Calculated properties

Within PET-OMAD-S (machine-learned potential), tetragonal SrRu₂Si₂ (No. 139) is found to have a unit cell volume of 176.3 Å³ and a number of atoms in the cell of 10.